{"formula": "InAs(110) deposited on CaF2(110)", "xc": "r2SCAN+rVV10", "work of separation W_sep [J/m2]": 0.30, "shortest interfacial contact distance [Å]": 2.13, "interface dipole (ID) [eV]": 2.26}
{"formula": "Ti(0001)/orthorhombic perovskite-structured LaScO3(001)", "xc": "r2SCAN+rVV10", "remark": "this method failed a lab check: a work of adhesion's change between two substrates", "work of separation W_sep [J/m2]": 2.40, "Wad (capped at 2γ_metal) [J/m2]": 2.40, "θc [°]": 90.2}
{"formula": "Re(0001)/BaO-terminated cubic perovskite-structured BaSnO3(001)", "xc": "r2SCAN+rVV10", "remark": "the interface didn't stay intact; this method failed a lab check: a work of adhesion's change between two substrates", "work of separation W_sep [J/m2]": 0.85, "Wad (capped at 2γ_metal) [J/m2]": 0.85, "θc [°]": 137}
{"formula": "V3Si(110) deposited on K2S(111)", "xc": "r2SCAN+rVV10", "remark": "this method failed a lab check: work of separation", "work of separation W_sep [J/m2]": 0.79}
{"formula": "Ge(100) deposited on BaHfN2(001)", "xc": "r2SCAN+rVV10", "work of separation W_sep [J/m2]": 2.14, "shortest interfacial contact distance [Å]": 1.97, "interface dipole (ID) [eV]": 4.09}
{"formula": "PrMg2(111) deposited on LaPb3(111)", "xc": "r2SCAN+rVV10", "work of separation W_sep [J/m2]": 1.67, "shortest interfacial contact distance [Å]": 3.19, "work function of the film minus that of the substrate [eV]": -0.452}
{"formula": "Mg3P2O8(011) deposited on ZnWO4(110)", "xc": "r2SCAN+rVV10", "work of separation W_sep [J/m2]": 0.695, "shortest interfacial contact distance [Å]": 1.89, "interface dipole (ID) [eV]": 0.254}
{"formula": "NiMnSb(110) deposited on B2O3(10-11), fit 2", "xc": "r2SCAN+rVV10", "remark": "this method failed a lab check: work of separation", "work of separation W_sep [J/m2]": 0.291}
{"formula": "Ta(100) deposited on CuSe2(010)", "xc": "r2SCAN+rVV10", "work of separation W_sep [J/m2]": 4.77, "shortest interfacial contact distance [Å]": 2.61, "work function of the film minus that of the substrate [eV]": -1.41}
{"formula": "Cmc21 MoP2(111) on R3m GeTe(11-20)", "xc": "r2SCAN+rVV10", "remark": "this method failed a lab check: work of separation", "work of separation W_sep [J/m2]": 0.976}
{"formula": "P-3m1 SrMg2Bi2(0001) on Fm-3m Cs2SnCl6(111)", "xc": "r2SCAN+rVV10", "work of separation W_sep [J/m2]": 0.690, "shortest interfacial contact distance [Å]": 2.33, "interface dipole (ID) [eV]": -0.00740}
{"formula": "4H SiC(11-20) deposited on monoclinic HfZrO4(001) [ferroelectric hafnia (100)]", "xc": "r2SCAN+rVV10", "work of separation W_sep [J/m2]": 3.91, "shortest interfacial contact distance [Å]": 1.68, "interface dipole (ID) [eV]": 0.59}
{"formula": "TiAlN2(001) [rock salt (100)] deposited on Cu(100)", "xc": "r2SCAN+rVV10", "work of separation W_sep [J/m2]": 2.48, "shortest interfacial contact distance [Å]": 2.52, "work function of the film minus that of the substrate [eV]": -3.04}
{"formula": "Pnma LaYO3(100) on I-42d ZnSnAs2(110)", "xc": "r2SCAN+rVV10", "work of separation W_sep [J/m2]": 1.32, "shortest interfacial contact distance [Å]": 1.97, "interface dipole (ID) [eV]": -0.946}
{"formula": "F-43m ZnTe(110) on P21/c BaO2H2(001)", "xc": "r2SCAN+rVV10", "work of separation W_sep [J/m2]": 0.422, "shortest interfacial contact distance [Å]": 1.92, "interface dipole (ID) [eV]": 1.40}
{"formula": "cubic ZnS(111)A deposited on hexagonal Si3N4(0001)", "xc": "r2SCAN+rVV10", "work of separation W_sep [J/m2]": 1.85, "shortest interfacial contact distance [Å]": 1.92, "interface dipole (ID) [eV]": -1.71}
{"formula": "Fm-3m Cu(100) on I41/a CaMoO4(001)", "xc": "r2SCAN+rVV10", "remark": "this method failed a lab check: work of separation", "work of separation W_sep [J/m2]": 0.792}
{"formula": "Ag(111)/Al-terminated aluminium diboride-structured AlB2(0001)", "xc": "r2SCAN+rVV10", "work of separation W_sep [J/m2]": 2.18, "Wad (capped at 2γ_metal) [J/m2]": 2.18, "θc [°]": 40, "interface spacing [Å]": 2.18}
{"formula": "SnO(001) deposited on ZrSe3(001)", "xc": "r2SCAN+rVV10", "work of separation W_sep [J/m2]": 0.31, "shortest interfacial contact distance [Å]": 3.87, "interface dipole (ID) [eV]": -0.63}
{"formula": "AuSn(10-11) deposited on Ho(0001)", "xc": "r2SCAN+rVV10", "work of separation W_sep [J/m2]": 3.02, "shortest interfacial contact distance [Å]": 2.81, "work function of the film minus that of the substrate [eV]": 1.26}
{"formula": "TiAlN2(001) [rock salt (100)] deposited on Au(100)", "xc": "r2SCAN+rVV10", "work of separation W_sep [J/m2]": 2.23, "shortest interfacial contact distance [Å]": 2.61, "work function of the film minus that of the substrate [eV]": -3.52}
{"formula": "P-3m1 Co2AlSi2(11-20) on Fm-3m TiN(100)", "xc": "r2SCAN+rVV10", "work of separation W_sep [J/m2]": 1.74, "shortest interfacial contact distance [Å]": 1.93, "work function of the film minus that of the substrate [eV]": 2.18}
{"formula": "I4/mmm TaNi2(001) on P-1 In4Sn3O12(01-1)", "xc": "r2SCAN+rVV10", "remark": "this method failed a lab check: work of separation", "work of separation W_sep [J/m2]": 2.56}
{"formula": "R3m InSe(0001) on I-42d CuGaSe2(101)", "xc": "r2SCAN+rVV10", "work of separation W_sep [J/m2]": 0.192, "shortest interfacial contact distance [Å]": 2.54, "interface dipole (ID) [eV]": -0.297}